| Formula | Space group | Functional | ΘD (elastic) [K] |
|---|---|---|---|
| CuLaMgP2 | No. 156 | DFT-PBEsol | 374.4 |
| IrNiSr | No. 74 | DFT-HSE06 | 277.4 |